Calculated properties

half-Heusler HfPdSn, for T = 300 K / r²SCAN / lattice thermal conductivity (k<sub>L</sub>) 15 W m-1 K-1 / isotopically pure κ<sub>ph</sub> 16 W m-1 K-1 / κ<sub>ph</sub> with boundary scattering for 100 nm grains 8.4 W m-1 K-1 / thermal diffusivity of the lattice 8.2 mm²/s / C<sub>V</sub> 1.89 MJ/(m³ K) / heat-capacity-weighted mean anharmonic linewidth relative to frequency (%) 0.58
MnO2 (I4/m), at 600 K / r²SCAN+U / κ<sub>ph</sub> ∥ a 14 W m-1 K-1 / κ<sub>L</sub>,b 14 W m-1 K-1 / κ<sub>L</sub> along c 44 W m-1 K-1
rhombohedral CoBO<sub>3</sub> (R-3c), for T = 600 K / r²SCAN+U / κ<sub>ph</sub> ∥ a 30 W m-1 K-1 / κ<sub>L</sub>,b 30 W m-1 K-1 / κ<sub>L</sub> along c 28 W m-1 K-1
monoclinic Ba<sub>4</sub>Cu<sub>2</sub>O<sub>7</sub> (P2<sub>1</sub>/c), for T = 600 K / r²SCAN / lattice thermal conductivity (k<sub>L</sub>) 2.0 W m-1 K-1 / isotopically pure κ<sub>ph</sub> 2.0 W m-1 K-1 / κ<sub>ph</sub> with boundary scattering for 100 nm grains 1.6 W m-1 K-1 / thermal diffusivity of the lattice 0.81 mm²/s / C<sub>V</sub> 2.47 MJ/(m³ K) / heat-capacity-weighted mean anharmonic linewidth relative to frequency (%) 7.0
orthorhombic SbAsTe<sub>3</sub> (Pnma), for T = 300 K / r²SCAN+rVV10 / lattice thermal conductivity (k<sub>L</sub>) 0.82 W m-1 K-1 / isotopically pure κ<sub>ph</sub> 0.82 W m-1 K-1 / κ<sub>ph</sub> with boundary scattering for 100 nm grains 0.67 W m-1 K-1 / thermal diffusivity of the lattice 0.64 mm²/s / C<sub>V</sub> 1.28 MJ/(m³ K) / heat-capacity-weighted mean anharmonic linewidth relative to frequency (%) 4.1
rhombohedral VSb<sub>3</sub>Se<sub>8</sub> (R-3m), for T = 600 K / r²SCAN+rVV10 (remark: metallic, and in good metals electrons carry most of the heat; the lattice part leaves out scattering by electrons, so may be too high) / κ<sub>ph</sub> ∥ a 4.2 W m-1 K-1 / κ<sub>L</sub>,b 4.2 W m-1 K-1 / κ<sub>L</sub> along c 0.73 W m-1 K-1
trigonal Ge<sub>3</sub>Te<sub>2</sub>Se (P3m1), for T = 600 K / r²SCAN+rVV10 / lattice thermal conductivity (k<sub>L</sub>) 1.1 W m-1 K-1 / isotopically pure κ<sub>ph</sub> 1.1 W m-1 K-1 / κ<sub>ph</sub> with boundary scattering for 100 nm grains 0.98 W m-1 K-1 / thermal diffusivity of the lattice 0.66 mm²/s / C<sub>V</sub> 1.61 MJ/(m³ K) / heat-capacity-weighted mean anharmonic linewidth relative to frequency (%) 6.7
tetragonal MgCdSi<sub>2</sub>As<sub>4</sub> (I-4), for T = 600 K / r²SCAN / lattice thermal conductivity (k<sub>L</sub>) 4.6 W m-1 K-1 / isotopically pure κ<sub>ph</sub> 4.6 W m-1 K-1 / κ<sub>ph</sub> with boundary scattering for 100 nm grains 2.3 W m-1 K-1 / thermal diffusivity of the lattice 2.7 mm²/s / C<sub>V</sub> 1.70 MJ/(m³ K) / heat-capacity-weighted mean anharmonic linewidth relative to frequency (%) 1.8
rhombohedral Ca<sub>2</sub>YBiO<sub>6</sub> (R3), for T = 300 K / r²SCAN / lattice thermal conductivity (k<sub>L</sub>) 7.7 W m-1 K-1 / isotopically pure κ<sub>ph</sub> 7.7 W m-1 K-1 / κ<sub>ph</sub> with boundary scattering for 100 nm grains 4.4 W m-1 K-1 / thermal diffusivity of the lattice 3.2 mm²/s / C<sub>V</sub> 2.37 MJ/(m³ K) / heat-capacity-weighted mean anharmonic linewidth relative to frequency (%) 1.8
monoclinic BiScS<sub>3</sub> (P2<sub>1</sub>/m), for T = 600 K / r²SCAN+rVV10 / lattice thermal conductivity (k<sub>L</sub>) 1.5 W m-1 K-1 / isotopically pure κ<sub>ph</sub> 1.5 W m-1 K-1 / κ<sub>ph</sub> with boundary scattering for 100 nm grains 1.2 W m-1 K-1 / thermal diffusivity of the lattice 0.94 mm²/s / C<sub>V</sub> 1.62 MJ/(m³ K) / heat-capacity-weighted mean anharmonic linewidth relative to frequency (%) 5.2
monoclinic CaSO<sub>3</sub> (P2<sub>1</sub>/c), for T = 300 K / r²SCAN / lattice thermal conductivity (k<sub>L</sub>) 3.4 W m-1 K-1 / isotopically pure κ<sub>ph</sub> 3.4 W m-1 K-1 / κ<sub>ph</sub> with boundary scattering for 100 nm grains 2.8 W m-1 K-1 / thermal diffusivity of the lattice 1.5 mm²/s / C<sub>V</sub> 2.27 MJ/(m³ K) / heat-capacity-weighted mean anharmonic linewidth relative to frequency (%) 2.1
orthorhombic MoO<sub>2</sub>F<sub>2</sub> (Cmcm), for T = 600 K / r²SCAN+rVV10 / lattice thermal conductivity (k<sub>L</sub>) 2.4 W m-1 K-1 / isotopically pure κ<sub>ph</sub> 2.4 W m-1 K-1 / κ<sub>ph</sub> with boundary scattering for 100 nm grains 2.3 W m-1 K-1 / thermal diffusivity of the lattice 0.82 mm²/s / C<sub>V</sub> 2.98 MJ/(m³ K) / heat-capacity-weighted mean anharmonic linewidth relative to frequency (%) 5.7
cubic Sc<sub>4</sub>C<sub>3</sub> (I-43d), for T = 600 K / r²SCAN / lattice thermal conductivity (k<sub>L</sub>) 5.3 W m-1 K-1 / isotopically pure κ<sub>ph</sub> 5.4 W m-1 K-1 / κ<sub>ph</sub> with boundary scattering for 100 nm grains 4.6 W m-1 K-1 / thermal diffusivity of the lattice 1.8 mm²/s / C<sub>V</sub> 2.91 MJ/(m³ K) / heat-capacity-weighted mean anharmonic linewidth relative to frequency (%) 2.4
monoclinic InSeS (P2<sub>1</sub>/c), for T = 600 K / r²SCAN+rVV10 / lattice thermal conductivity (k<sub>L</sub>) 1.1 W m-1 K-1 / isotopically pure κ<sub>ph</sub> 1.1 W m-1 K-1 / κ<sub>ph</sub> with boundary scattering for 100 nm grains 0.88 W m-1 K-1 / thermal diffusivity of the lattice 0.69 mm²/s / C<sub>V</sub> 1.58 MJ/(m³ K) / heat-capacity-weighted mean anharmonic linewidth relative to frequency (%) 6.1
Sm3RuO7 (Amm2), at 300 K / r²SCAN / lattice thermal conductivity (k<sub>L</sub>) 2.5 W m-1 K-1 / isotopically pure κ<sub>ph</sub> 2.5 W m-1 K-1 / κ<sub>ph</sub> with boundary scattering for 100 nm grains 1.9 W m-1 K-1 / thermal diffusivity of the lattice 1.0 mm²/s / C<sub>V</sub> 2.45 MJ/(m³ K) / heat-capacity-weighted mean anharmonic linewidth relative to frequency (%) 4.4
Y2Se3 (Fddd), at 600 K / r²SCAN+rVV10 / lattice thermal conductivity (k<sub>L</sub>) 1.8 W m-1 K-1 / isotopically pure κ<sub>ph</sub> 1.8 W m-1 K-1 / κ<sub>ph</sub> with boundary scattering for 100 nm grains 1.3 W m-1 K-1 / thermal diffusivity of the lattice 1.3 mm²/s / C<sub>V</sub> 1.43 MJ/(m³ K) / heat-capacity-weighted mean anharmonic linewidth relative to frequency (%) 2.2
monoclinic Ba<sub>2</sub>Cu(BO<sub>3</sub>)<sub>2</sub> (C2/m), for T = 600 K / r²SCAN / κ<sub>ph</sub> ∥ a 1.0 W m-1 K-1 / κ<sub>L</sub>,b 2.5 W m-1 K-1 / κ<sub>L</sub> along c 1.4 W m-1 K-1
orthorhombic FeAsP (Pmn2<sub>1</sub>), for T = 300 K / r²SCAN / lattice thermal conductivity (k<sub>L</sub>) 37 W m-1 K-1 / isotopically pure κ<sub>ph</sub> 38 W m-1 K-1 / κ<sub>ph</sub> with boundary scattering for 100 nm grains 22 W m-1 K-1 / thermal diffusivity of the lattice 15 mm²/s / C<sub>V</sub> 2.57 MJ/(m³ K) / heat-capacity-weighted mean anharmonic linewidth relative to frequency (%) 0.27
monoclinic Mg<sub>3</sub>Hf<sub>2</sub>ZrN<sub>6</sub> (C2/m), for T = 600 K / r²SCAN / κ<sub>ph</sub> ∥ a 6.7 W m-1 K-1 / κ<sub>L</sub>,b 6.3 W m-1 K-1 / κ<sub>L</sub> along c 4.6 W m-1 K-1
CoTeO3 (Pnma), at 600 K / r²SCAN+U / κ<sub>ph</sub> ∥ a 1.8 W m-1 K-1 / κ<sub>L</sub>,b 2.3 W m-1 K-1 / κ<sub>L</sub> along c 1.6 W m-1 K-1
YMnGaO5 (Pbam), at 300 K / r²SCAN+U / lattice thermal conductivity (k<sub>L</sub>) 11 W m-1 K-1 / isotopically pure κ<sub>ph</sub> 11 W m-1 K-1 / κ<sub>ph</sub> with boundary scattering for 100 nm grains 6.4 W m-1 K-1 / thermal diffusivity of the lattice 4.0 mm²/s / C<sub>V</sub> 2.79 MJ/(m³ K) / heat-capacity-weighted mean anharmonic linewidth relative to frequency (%) 1.4
monoclinic Fe<sub>2</sub>SeS<sub>3</sub> (Pm), for T = 300 K / r²SCAN / lattice thermal conductivity (k<sub>L</sub>) 28 W m-1 K-1 / isotopically pure κ<sub>ph</sub> 31 W m-1 K-1 / κ<sub>ph</sub> with boundary scattering for 100 nm grains 17 W m-1 K-1 / thermal diffusivity of the lattice 11 mm²/s / C<sub>V</sub> 2.46 MJ/(m³ K) / heat-capacity-weighted mean anharmonic linewidth relative to frequency (%) 0.23
tetragonal AgAlGeS<sub>4</sub> (I-4), for T = 600 K / r²SCAN / lattice thermal conductivity (k<sub>L</sub>) 1.1 W m-1 K-1 / isotopically pure κ<sub>ph</sub> 1.1 W m-1 K-1 / κ<sub>ph</sub> with boundary scattering for 100 nm grains 0.84 W m-1 K-1 / thermal diffusivity of the lattice 0.64 mm²/s / C<sub>V</sub> 1.76 MJ/(m³ K) / heat-capacity-weighted mean anharmonic linewidth relative to frequency (%) 6.9
monoclinic AgMn<sub>3</sub>O<sub>8</sub> (C2/m), for T = 600 K / r²SCAN+U / lattice thermal conductivity (k<sub>L</sub>) 2.3 W m-1 K-1 / isotopically pure κ<sub>ph</sub> 2.3 W m-1 K-1 / κ<sub>ph</sub> with boundary scattering for 100 nm grains 2.0 W m-1 K-1 / thermal diffusivity of the lattice 0.74 mm²/s / C<sub>V</sub> 3.06 MJ/(m³ K) / heat-capacity-weighted mean anharmonic linewidth relative to frequency (%) 6.5
AlH3 (R-3c), at 300 K / r²SCAN / lattice thermal conductivity (k<sub>L</sub>) 100 W m-1 K-1 / isotopically pure κ<sub>ph</sub> 100 W m-1 K-1 / κ<sub>ph</sub> with boundary scattering for 100 nm grains 47 W m-1 K-1 / thermal diffusivity of the lattice 54 mm²/s / C<sub>V</sub> 1.91 MJ/(m³ K) / heat-capacity-weighted mean anharmonic linewidth relative to frequency (%) 0.65
rhombohedral BiFe<sub>2</sub>ScO<sub>6</sub> (R3), for T = 300 K / r²SCAN+U / lattice thermal conductivity (k<sub>L</sub>) 4.1 W m-1 K-1 / isotopically pure κ<sub>ph</sub> 4.1 W m-1 K-1 / κ<sub>ph</sub> with boundary scattering for 100 nm grains 2.6 W m-1 K-1 / thermal diffusivity of the lattice 1.4 mm²/s / C<sub>V</sub> 2.86 MJ/(m³ K) / heat-capacity-weighted mean anharmonic linewidth relative to frequency (%) 3.3
monoclinic CuCdAlS<sub>3</sub> (Cm), for T = 600 K / r²SCAN / lattice thermal conductivity (k<sub>L</sub>) 2.5 W m-1 K-1 / isotopically pure κ<sub>ph</sub> 2.5 W m-1 K-1 / κ<sub>ph</sub> with boundary scattering for 100 nm grains 1.5 W m-1 K-1 / thermal diffusivity of the lattice 1.3 mm²/s / C<sub>V</sub> 1.96 MJ/(m³ K) / heat-capacity-weighted mean anharmonic linewidth relative to frequency (%) 7.1
rhombohedral CaIn<sub>2</sub>As<sub>2</sub> (R-3m), for T = 600 K / r²SCAN+rVV10 / lattice thermal conductivity (k<sub>L</sub>) 2.7 W m-1 K-1 / isotopically pure κ<sub>ph</sub> 2.7 W m-1 K-1 / κ<sub>ph</sub> with boundary scattering for 100 nm grains 2.0 W m-1 K-1 / thermal diffusivity of the lattice 1.7 mm²/s / C<sub>V</sub> 1.55 MJ/(m³ K) / heat-capacity-weighted mean anharmonic linewidth relative to frequency (%) 3.1
monoclinic YBiO<sub>4</sub> (C2/c), for T = 600 K / r²SCAN / lattice thermal conductivity (k<sub>L</sub>) 2.2 W m-1 K-1 / isotopically pure κ<sub>ph</sub> 2.2 W m-1 K-1 / κ<sub>ph</sub> with boundary scattering for 100 nm grains 1.9 W m-1 K-1 / thermal diffusivity of the lattice 0.76 mm²/s / C<sub>V</sub> 2.95 MJ/(m³ K) / heat-capacity-weighted mean anharmonic linewidth relative to frequency (%) 5.7
Cu2CdSiTe2S2 (Fmm2), at 300 K / r²SCAN / lattice thermal conductivity (k<sub>L</sub>) 2.4 W m-1 K-1 / isotopically pure κ<sub>ph</sub> 2.4 W m-1 K-1 / κ<sub>ph</sub> with boundary scattering for 100 nm grains 1.4 W m-1 K-1 / thermal diffusivity of the lattice 1.5 mm²/s / C<sub>V</sub> 1.65 MJ/(m³ K) / heat-capacity-weighted mean anharmonic linewidth relative to frequency (%) 3.5
monoclinic CaWO<sub>4</sub> (P2/c), for T = 300 K / r²SCAN / κ<sub>ph</sub> ∥ a 3.1 W m-1 K-1 / κ<sub>L</sub>,b 2.0 W m-1 K-1 / κ<sub>L</sub> along c 4.3 W m-1 K-1 [experiment: CaWO4 (I41/a): thermal conductivity = 4.6 W/(m K) (single crystal)]
tetragonal ZnAlBS<sub>4</sub> (I-4), for T = 300 K / r²SCAN / lattice thermal conductivity (k<sub>L</sub>) 14 W m-1 K-1 / isotopically pure κ<sub>ph</sub> 15 W m-1 K-1 / κ<sub>ph</sub> with boundary scattering for 100 nm grains 5.4 W m-1 K-1 / thermal diffusivity of the lattice 8.0 mm²/s / C<sub>V</sub> 1.78 MJ/(m³ K) / heat-capacity-weighted mean anharmonic linewidth relative to frequency (%) 1.0